First-principles data

Formula & Space group & Theory & Result \\
\hline
willemite (zinc orthosilicate) & - & vdW-DF-cx & unit cell volume (hexagonal axes) 1578 Å³; number of atoms in the cell 126 \\
tetragonal Sc3Ni2Hg & P4/mmm & DFT-LDA & unit cell volume (Z = 1) 99.02 Å³; volume per atom 16.50 Å³ \\
tetragonal LuPtSn2 & P4/mmm & PET-OMat-S (machine-learned potential) & unit cell volume (Z = 1) 86.29 Å³ \\
cubic Pd2SbHg & Fm-3m & DFT (PBEsol) & unit cell volume (16 atoms) 291.7 Å³ \\
monoclinic Ac4TeS5 & Cc & r²SCAN+rVV10 & unit cell volume 2350 Å³; number of formula units Z 8 \\
tetragonal Y2SiSe & P4/mmm & DFT (r2SCAN) & unit cell volume 97.98 Å³; number of formula units Z 1 \\
monoclinic Hf3Zr2N5 & C2/m & DFT (PBE) & unit cell volume 237.1 Å³; number of formula units Z 2 \\
monoclinic CrTiO3 & P2/m & r²SCAN+U & unit cell volume 217.6 Å³; number of atoms in the cell 20 \\
hexagonal LiBeMoO3 & P6_3mc & r²SCAN+U & unit cell volume (12 atoms) 103.6 Å³ \\
tetragonal AgCd & P4/mmm & hybrid DFT (HSE06) & unit cell volume (2 atoms) 38.34 Å³; volume per atom 19.17 Å³ \\
tetragonal Ag8Ru8O27 & P-4m2 & DFT (r2SCAN) & unit cell volume (43 atoms) 515.6 Å³ \\
orthorhombic Hf2Ni3 & Cmce & hybrid DFT (HSE06) & unit cell volume (Z = 4) 298.4 Å³ \\
CaCd3 & Pm-3m & DFT (PBEsol) & unit cell volume 94.60 Å³; number of atoms in the cell 4 \\
tetragonal molybdenum(IV) oxide & - & MACE-MPA-0 (machine-learned potential) & unit cell volume (Z = 2) 73.18 Å³; volume per atom 12.20 Å³ \\
antiperovskite Er3AlC & - & DFT (r2SCAN) & unit cell volume 111.2 Å³; number of atoms in the cell 5 \\
rhombohedral GeCl3 & R-3 & r²SCAN+D4 & unit cell volume (hexagonal axes) 732.2 Å³; number of formula units Z 6 \\
orthorhombic Sc2TiRu3Si3 & Amm2 & AM05 & unit cell volume (Z = 2) 262.9 Å³ \\
TmCoAl & Cmcm & DFT (r2SCAN) & unit cell volume (Z = 8) 408.5 Å³; volume per atom 17.02 Å³ \\
tetragonal Fe2Pd5Ni2Si & P4/mmm & DFT (PBEsol) & unit cell volume 130.7 Å³; number of formula units Z 1 \\
tetragonal CaHf4N5 & I4/m & DFT (r2SCAN) & unit cell volume (Z = 2) 238.8 Å³; volume per atom 11.94 Å³ \\
cinnabar-type mercury(II) telluride & - & r²SCAN+rVV10 & unit cell volume (6 atoms) 185.0 Å³ \\
monoclinic ordered Si0.5Ge2.5N4 & Pm & PET-OMat-S (machine-learned potential) & unit cell volume (14 atoms) 172.7 Å³ \\
rhombohedral PtTe & R3m & r²SCAN+SOC & unit cell volume (hexagonal axes, Z = 9) 406.2 Å³ \\
tetragonal LaCoAs2 & P4/nmm & DFT (PBEsol) & unit cell volume 155.1 Å³; number of formula units Z 2 \\